With hybrid DFT (HSE06), we obtain for La₂NiTiO₆ (space group R-3, No. 148) (remark: not the ground state) a cell volume (hexagonal axes, Z = 3) of 359.9 Å³ and a volume per atom of 12.00 Å³.